## BrPSr2 (R-3m)
r²SCAN's bands fitted to HSE06's (with spin-orbit coupling) results
HSE06+SOC band gap of the bands used: 2.20 eV

## BeCu2GeS4 (I-4), temperature: 600, bands: hse06, carriers: holes, doping: 19
r²SCAN's bands fitted to HSE06's (with spin-orbit coupling) results
HSE06+SOC band gap of the bands used: 2.20 eV

## AgAuSb2Te2 (Cc), temperature: 600, bands: hse06, carriers: holes, doping: 19
r²SCAN's bands fitted to HSE06's (with spin-orbit coupling) results
HSE06+SOC band gap of the bands used: 0.58 eV